DFT results

PET-MAD-S 1.6 (machine-learned potential) run on rhombohedral InGa₃N₂As₂ (No. 160), (11-20) facet, slab thickness = 5.4 Å finished: surface energy = 0.33 J/m2
r²SCAN run on orthorhombic CuScSnSeS₂ (No. 63), (100) facet, outermost layer CuScSnSeS₂, subsurface CuScSnSeS₂ finished: surface energy = 0.57 J/m2
r²SCAN run on trigonal SrZn₂As₂ (No. 164), (20-21) facet finished: surface energy = 0.59 J/m2
r2SCAN+U run on rhombohedral SrMnF₆ (No. 148), (01-12) facet finished: surface energy = 0.30 J/m2
r²SCAN run on monoclinic Mn₂Al₃Ge (No. 5), (130) facet finished: surface energy = 1.06 J/m2
r2SCAN+U+rVV10 run on orthorhombic V₂Si₂O₈(OH)₂·H₂O (No. 18), (001) facet finished: surface energy = 0.34 J/m2
r²SCAN run on monoclinic TiRe₂FeAl₂ (No. 12), (101) facet finished: surface energy = 2.48 J/m2
r²SCAN run on orthorhombic Sc₄CS₂ (No. 65), (110) facet finished: surface energy = 1.22 J/m2